Computed values

According to r2SCAN meta-GGA, Ga1 Ge3 Lu3 O14 Si1 [C2/m] (remark: doubtful: the cell and its end members may not have kept one structure) has an energy of mixing from Lu4SiGe3O14 and Ga4SiGe3O14 in the R-3m structure of -12.00 meV/atom.